Calculated properties

Calculations on half-Heusler HfPdSn with PET-OMat-S (machine-learned potential) yield a unit cell volume of 257.3 Å³, a number of formula units Z of 4 and a volume per atom of 21.44 Å³. With DFT (LDA), we obtain for Pb4TeS3 (Pm-3m) a conventional cell volume of 212.0 Å³, a number of formula units Z of 1 and a volume per atom of 26.51 Å³. Calculations on Cu₂HPSe₄ (P1) with DFT-PBEsol yield a volume of the unit cell of 152.2 Å³ and a number of formula units Z of 1. With DFT-PBEsol, we obtain for YScCr2O8 (I-4m2) a unit-cell volume of 293.3 Å³ and a number of atoms in the cell of 24. With MACE-MPA-0 (machine-learned potential), we obtain for Pt3Se2 (R32) a conventional cell volume (hexagonal axes, 15 atoms) of 286.1 Å³ and a volume per atom of 19.07 Å³. With r2SCAN+D3(BJ), we obtain for C6H18SSi2 (C2/c) a conventional cell volume of 1057 Å³ and a number of atoms in the cell of 108. With DFT-r2SCAN, we obtain for Sr₂ThGe₄O₁₂ (P4/nbm) a unit cell volume of 565.8 Å³ and a number of formula units Z of 2. With SevenNet-0+D3(BJ) (machine-learned potential), we obtain for Ca3GeO (Imma) a volume of the unit cell (Z = 4) of 410.1 Å³. With DFT-HSE06, we obtain for W₂MoGeC₄ (P3m1) a conventional cell volume (Z = 1) of 99.30 Å³ and a volume per atom of 12.41 Å³. Calculations on Ni2SnSb (Amm2) with DFT-PBEsol yield a volume of the unit cell (Z = 2) of 128.8 Å³. With DFT-r2SCAN, we obtain for LiIrH8 (P42/n) a volume of the conventional unit cell of 175.2 Å³ and a number of atoms in the cell of 20. With SevenNet-0 (machine-learned potential), we obtain for NaO₂Cl (C2/c) a cell volume V of 256.3 Å³ and a number of formula units Z of 4. Calculations on SmCu6In6 (Immm) with DFT-r2SCAN yield a volume of the unit cell (26 atoms) of 456.6 Å³ and a volume per atom of 17.56 Å³. Calculations on intermetallic HfRuAl₂ (F4̄3m) with DFT (LDA) yield a unit cell volume (Z = 4) of 242.0 Å³ and a volume per atom of 15.12 Å³. With DFT-r2SCAN, we obtain for HgGe₂S₂ (R3̄m) a cell volume (hexagonal axes) of 362.8 Å³ and a number of formula units Z of 3. With SevenNet-0 (machine-learned potential), we obtain for kesterite-type Cu₂ZnSnSe₄ a volume of the conventional unit cell (16 atoms) of 382.7 Å³.